First-principles data

- K2LiCrH6 (P-3m1): DFT-r2SCAN Curie Weiss temperature -11 K
- huanzalaite (magnesium tungsten oxide): DFT-r2SCAN field gradient Vzz (Mg) 0.45 ×10²¹ V/m², field gradient's asymmetry (Mg) 0.23, quadrupole coupling size (Mg) 2.17 MHz, highest NQR line (Mg) 0.644 MHz, field gradient Vzz (W) 20.0 ×10²¹ V/m², field gradient's asymmetry (W) 0.68
- tetragonal FeCoRh$_4$Ga$_2$ (P4/mmm, #123): DFT-r2SCAN reflectance (450 nm) 54 %, reflectance (550 nm) 53 %, reflectance (633 nm) 53 %, reflectance (650 nm) 54 %
- tetragonal Sr$_2$CaInO (P4/mmm, #123): r²SCAN+rVV10 wavelength (dip in reflectance) 700 nm, reflectance (dip in reflectance) 32 %
- cubic Ti$_3$Ni (Pm$\bar{3}$n, #223): DFT-r2SCAN volume 15 Å³ per atom
- Mo2RhAl (P4/mmm): PET-OMAD-S (machine-learned potential) (remark: doubtful: the cell is unstable against strain in DFT) elastic constant C11 214.4 GPa, elastic constant C12 298.0 GPa, elastic constant C13 163.2 GPa, elastic constant C33 292.4 GPa, elastic constant C44 108.7 GPa
- tetragonal CuAu$_6$Sb (P4/mmm, #123): DFT-r2SCAN electrons per atom (filled shells, Cu 3d) 9.8, band centre from the Fermi level (filled shells, Cu 3d) -2.26 eV, electrons per atom (filled shells, Au 5d) 9.7, band centre from the Fermi level (filled shells, Au 5d) -4.45 eV, electrons per atom (filled shells, Sb 5s) 1.9, band centre from the Fermi level (filled shells, Sb 5s) -9.33 eV
- cubic Cd$_8$Te$_7$Se (F$\bar{4}$3m, #216): r²SCAN+rVV10 bulk modulus 44 GPa
- monoclinic InAlSe$_2$ (Cm, #8): r²SCAN+rVV10 hole mass (at 17° from a) 0.33 m_e, hole mass (at 17° from the normal to the ab plane) 0.80 m_e, hole mass (along b) 1.2 m_e
- Y2Ni2Pt (Immm): DFT-r2SCAN interband ε2 (0.5 eV) 50, interband ε2 (0.75 eV) 35, interband ε2 (1 eV) 26, interband ε2 (1.25 eV) 26, interband ε2 (1.5 eV) 24, interband ε2 (2 eV) 21
- rhombohedral CdHgZn$_2$Te$_4$ (R3m, #160): SevenNet-0 (machine-learned potential) lowest optical phonon at the zone centre (negative if imaginary) 20.81 cm⁻¹
- Fe9Co2Mn (P4/mmm): DFT-PBEsol lowest optical phonon at the zone centre (negative if imaginary) 154.8 cm⁻¹
- GaV3O9 (C2/c): DFT-r2SCAN computed band gap 2.8 eV
- triclinic Bi$_2$MnGaO$_6$ (P1, #1): r²SCAN+U and HSE06 (remark: signs depend on the cell's orientation) piezoelectric strain coefficient (d11) 5.5 pC/N, piezoelectric strain coefficient (d12) 9.1 pC/N, piezoelectric strain coefficient (d13) 0.6 pC/N, piezoelectric strain coefficient (d14) 17.6 pC/N, piezoelectric strain coefficient (d15) 0.6 pC/N, piezoelectric strain coefficient (d16) -53.9 pC/N
- rhombohedral NiSO$_3$·6H$_2$O (R3, #146): r²SCAN+U+rVV10 elastic constant (C11) 71.6 GPa, elastic constant (C12) 44.0 GPa, elastic constant (C13) 32.3 GPa, elastic constant (C33) 35.9 GPa, elastic constant (C44) 10.9 GPa, elastic constant (C14) -1.5 GPa
- monoclinic Mg$_5$O$_4$Te (C2, #5): HSEsol computed least direct gap 2.65 eV, density 2.95 g/cm³, energy above competing phases 469 meV/atom
- tetragonal Zn$_3$BeS$_4$ (I$\bar{4}$2m, #121), point defect S$_\text{Zn}$, crystallographic site 4d, (x, y, z) = (0, 0.5, 0.25): r²SCAN with HSE06 band edges emission width at 300 K (hole capture at charge -1) 0.55 eV
- triclinic Cr$_3$Ti$_4$(PO$_4$)$_6$ (P$\bar{1}$, #2): r²SCAN+U nearest neighbours (P–O) 1.50 Å, nearest neighbours (Ti–O) 1.86 Å, nearest neighbours (Cr–O) 1.97 Å
- monoclinic CsFePuS$_3$ (P2$_1$/m, #11): r²SCAN+rVV10 volume 28 Å³ per atom
- monoclinic Sr$_8$NiIn$_2$ (C2/m, #12): DFT-r2SCAN volume 44 Å³ per atom
- tetragonal Zr$_5$BiP$_2$ (I4/mcm, #140): DFT-r2SCAN permittivity at 633 nm (ε1) -0.98, permittivity at 633 nm (ε2) 17
- Ag2PdF8 (C2/m): r²SCAN shifted to the HSE06 gap refractive index at long wavelengths 2.12, electronic permittivity 4.51, refractive index at 589 nm 2.45, birefringence at long wavelengths 0.194, birefringence at 589 nm 0.249, onset of direct absorption at 1 per μm 2.43 eV
- tetragonal Cs$_2$TlCuF$_6$ (I4/mmm, #139): r²SCAN+U field gradient Vzz (Cs) 1.70 ×10²¹ V/m², field gradient's asymmetry (Cs) 0.00, quadrupole coupling size (Cs) 0.141 MHz, highest NQR line (Cs) 0.030 MHz, field gradient Vzz (Tl) -14.5 ×10²¹ V/m², field gradient's asymmetry (Tl) 0.00
- cubic indium zinc sulfide, holes: r²SCAN + spin-orbit coupling highest power factor over relaxation time (300 K) 38 ×10¹⁰ W/(m K² s), highest power factor over relaxation time (600 K) 56 ×10¹⁰ W/(m K² s), highest power factor over relaxation time (900 K) 65 ×10¹⁰ W/(m K² s)